First-principles data

formula & symmetry & theory & result \\
\hline
TaTi$_2$MoCo$_2$ & Fmm2 & PBEsol & isotropic aggregate V$_P$ 5.496 km s⁻¹; shear sound speed (polycrystalline) 2.507 km s⁻¹; θ$_D$ from elastic constants 347.6 K \\
CaTi3O7 & C2/c & r²SCANh & total magnetic moment per atom 0.00 Bohr magnetons per atom \\
TaRuSb & F-43m & r2SCAN & electronic part of the relative permittivity at the r²SCAN level 17.63 \\
HfTaC$_2$ & R-3m & r2SCAN & spin polarization of the current (negative for minority spin) 0.00 %; smallest unscreened plasma frequency for any polarisation direction 6.30 eV; intraband plasma frequency maximised over crystal directions 6.67 eV; resistivity–mean free path product 10.2 10⁻¹⁶ Ω m²; ρλ along the best axis 9.5 10⁻¹⁶ Ω m²; resistivity–mean free path product along the least favorable axis 10.6 10⁻¹⁶ Ω m² \\